Compound  Symmetry  Functional  Remark  Result
In7N2P2Sb3  R3m  r²SCAN  -  unit cell volume (hexagonal axes) 1105 Å³; number of atoms in the cell 42
tetragonal MnMo4Ta5  P4/mmm  r²SCAN  -  unit cell volume 161.8 Å³; number of formula units Z 1
RbBiF6  R-3  DFT-LDA  -  unit cell volume (hexagonal axes) 360.5 Å³; number of formula units Z 3
LaAu2Zn2  Fmmm  GGA-PBEsol  -  unit cell volume 405.2 Å³; number of formula units Z 4
monoclinic In6PNAs2Sb2  Cm  r²SCAN  -  unit cell volume (24 atoms) 657.5 Å³
cubic InV3N  Pm-3m  GGA-PBEsol  -  unit cell volume 63.22 Å³; number of atoms in the cell 5
orthorhombic Ga3BP3Sb  Amm2  r²SCAN  -  unit cell volume (16 atoms) 315.8 Å³
orthorhombic Cd2Hg2S3Se  Pmm2  GGA-PBEsol  -  unit cell volume (8 atoms) 207.9 Å³; volume per atom 25.98 Å³
tetragonal Al4IrCeSi2  P4/mmm  GGA-PBEsol  -  unit cell volume (Z = 1) 140.3 Å³
cubic InIr7  Fm-3m  PET-OMAD-S (machine-learned potential)  -  unit cell volume (32 atoms) 467.0 Å³; volume per atom 14.60 Å³
trigonal CuGeC  P-3m1  r²SCAN  -  unit cell volume 80.40 Å³; number of atoms in the cell 6
Ag3TaS4  P-43m  HSE  -  unit cell volume (8 atoms) 232.8 Å³
monoclinic Pt3SnS4Se2Te2  Cm  r²SCAN+D3(BJ)  -  unit cell volume 538.7 Å³; number of formula units Z 2; volume per atom 22.45 Å³
tetragonal SnTiSr2O6  I4/m  RPBE  -  unit cell volume (Z = 2) 266.8 Å³
Mn5CoGa2  Pmm2  r²SCAN  -  unit cell volume 110.2 Å³; number of atoms in the cell 8; volume per atom 13.77 Å³
monoclinic PbSCNCl  C2/m  r²SCAN  -  unit cell volume 443.4 Å³; number of formula units Z 4
orthorhombic Pb2GaIn9  Pmmm  PET-OMAD-S (machine-learned potential)  doubtful: it relaxed to a cell whose proportions differ from the given one's by over 8%  unit cell volume 311.1 Å³; number of formula units Z 1; volume per atom 25.92 Å³
monoclinic PdTiZr2Te8  Pm  rVV10  -  unit cell volume (12 atoms) 356.0 Å³
rhombohedral Al3InSb2As2  R3m  r²SCAN  -  unit cell volume (hexagonal axes) 659.6 Å³; number of formula units Z 3
orthorhombic GaIn2As3  Imm2  PBE+D4  -  unit cell volume 317.7 Å³; number of atoms in the cell 12
orthorhombic Ti2InNaO6  Pmn21  r²SCAN  -  unit cell volume 214.0 Å³; number of atoms in the cell 20; volume per atom 10.70 Å³
trigonal MoTiC  P3m1  GGA-PBEsol  -  unit cell volume 36.91 Å³; number of formula units Z 1
Sr3GaTe4  R-3m  r²SCAN  -  unit cell volume (hexagonal axes, Z = 6) 1805 Å³
GaS  Pnnm  r²SCAN  -  unit cell volume 182.7 Å³; number of formula units Z 4
rhombohedral Ga2ZnAsPO7  R3  SevenNet-0+D3(BJ) (machine-learned potential)  -  unit cell volume (hexagonal axes, Z = 3) 487.5 Å³
Bi2O3  Pbca  GGA-PBEsol  -  unit cell volume 709.6 Å³; number of formula units Z 8; volume per atom 17.74 Å³
orthorhombic Hf3GeO8  Immm  r²SCAN  -  unit cell volume (Z = 2) 281.9 Å³
cubic ZnTm  Pm-3m  vdW-DF3-opt2  -  unit cell volume 42.16 Å³; number of atoms in the cell 2; volume per atom 21.08 Å³
2H-AuAlO2  P63/mmc  PBEsol+D3(BJ)  -  unit cell volume (8 atoms) 88.11 Å³; volume per atom 11.01 Å³
monoclinic BST 50/50 (BaSrTi2O6)  Pm  PBE+U  doubtful  unit cell volume (10 atoms) 128.0 Å³
cubic ZnAg3  Pm-3m  PET-MAD-S 1.6 (machine-learned potential)  -  unit cell volume (4 atoms) 66.14 Å³
rhombohedral LaSeI  R-3m  HSE06+D3  -  unit cell volume (hexagonal axes) 636.8 Å³; number of atoms in the cell 18; volume per atom 35.38 Å³